First-principles data

formula & space group & theory & remark & electron effective mass [m_e] \\
\hline
CaB$_2$S$_4$ & Cccm, no. 66 & r2SCAN meta-GGA & - & 0.60 \\
Ga$_6$NP$_3$As$_2$ & Pm, no. 6 & mTASK & doubtful: the gap is so narrow that the bands may be inverted & 0.09 \\
potassium silver oxide KAgO$_2$ & Pmmm, no. 47 & AM05 & - & 0.73 \\
SbP$_3$Se$_9$ & Cc, no. 9 & r2SCAN+rVV10 & - & 1.30 \\